DFT results

Compound & Space group & Case & measured & Method & Remark & Result \\
\hline
CsTl$_{2}$InBr$_{4}$ & P2/m & on the lattice of RbTl2InBr4 & - & TASK & - & theoretical min. direct gap 3.772 eV \\
Rb2YScS4 & P-3m1 & (11-20) surface, 5.9 Å film & - & DFT (r2SCAN) & - & theoretical min. direct gap 1.843 eV \\
ordered In$_{0.4}$Ga$_{0.2}$Al$_{0.4}$As & R3m & - & - & hybrid DFT (HSE06) & - & theoretical min. direct gap 0.999 eV \\
ZnGaAlSeTe$_{3}$ & P1 & on the lattice of ZnInAlSeTe3 & - & DFT (PBEsol) & - & theoretical min. direct gap 1.354 eV \\
POF & P2$_{1}$ & +1.2% uniaxial strain along [001] & - & HSE06+D3 & - & theoretical min. direct gap 5.664 eV; directionally averaged hole effective mass (harmonic mean) 1.220 m_0 \\
NaSc2BiO6 & R3 & at 8 GPa & - & DFT (r2SCAN) & - & theoretical min. direct gap 2.542 eV \\
alpha-SnS & - & at 4.5 GPa & SnS (orthorhombic, Pnma) at ambient pressure: smallest direct gap = 1.3 eV & r2SCAN50 & - & theoretical min. direct gap 2.918 eV \\
Tl$_{2}$ZnF$_{4}$ & I4/mmm & - & - & HISS & - & theoretical min. direct gap 5.328 eV \\
Zr2Pt2GeSn & R3m & on the lattice of Ti2Pt2GeSn & - & hybrid DFT (HSE06) & - & theoretical min. direct gap 1.994 eV \\
NbS$_{2}$Cl$_{2}$ & C2/m & - & - & DFT-LDA & - & theoretical min. direct gap 1.329 eV \\
GeSbTe3 & R-3 & sheet, 2 layers & - & HSE06+D3 & - & theoretical min. direct gap 1.191 eV \\
Li2LaSbTe3S & Pm & - & - & evGW@r2SCAN & - & theoretical min. direct gap 2.250 eV \\
Pb$_{2}$CdS$_{3}$ & Immm & +3% biaxial strain in the (001) plane & - & DD-RSH-CAM & - & theoretical min. direct gap 1.696 eV \\
BaAl$_{2}$Zr$_{2}$O$_{8}$ & P$\bar{3}$ & - & - & hybrid DFT (HSE06) & - & theoretical min. direct gap 6.055 eV; directionally averaged hole effective mass (harmonic mean) 4.265 m_0 \\
gamma-PbGe$_{4}$O$_{9}$ & - & - & - & DFT (PBEsol) & - & theoretical min. direct gap 3.788 eV \\
CuAgGa$_{2}$Br$_{8}$ & C2 & at 4.5 GPa & - & B3PW91 & - & theoretical min. direct gap 3.725 eV \\
KBaAs & P$\bar{6}$2m & - & - & DFT (r2SCAN) & - & theoretical min. direct gap 0.960 eV \\
RhAsSe & P213 & +1.5% biaxial strain in the (111) plane, other dimensions held & - & hybrid DFT (HSE06) & - & theoretical min. direct gap 1.888 eV \\
BeZnSi2Bi4 & I-4 & - & - & hybrid DFT (HSE06) & - & theoretical min. direct gap 0.165 eV \\
La$_{2}$SnBr$_{2}$ & R$\bar{3}$m & +2% biaxial strain in the (0001) plane & - & HSE12 & - & theoretical min. direct gap 1.190 eV \\
Ga2S3 & Cm & -0.8% uniaxial strain along [001] & unstrained Ga2S3 (Cc): band gap = 2.8 eV & GLLB-SC & - & theoretical min. direct gap 2.999 eV \\
ZrPtS$_{3}$Se & Cm & - & - & SCAN+rVV10 & - & theoretical min. direct gap 0.997 eV \\
CsRbTeF$_{6}$ & P3 & - & - & hybrid DFT (HSE06) & - & theoretical min. direct gap 6.343 eV \\
KNbO3 & Amm2 & +1.5% shear strain between [001] and [100] & - & WC & doubtful: the cells may differ in a second way, such as a distortion that only some of them made, so their differences needn't come from the stated change & theoretical min. direct gap 3.160 eV \\